First-principles data

Formula; Space group; Method; Volume of the unit cell (hexagonal axes, 30 atoms) [Å³]
CaNSe₃; R-3, no. 148; PBE+D3(BJ); 658.8